corundum-type Ti2O3 (space group R-3c) / HSE06+D3 / ΘD 672 K [expt.: Debye temperature 674 K (corundum, calorimetric)]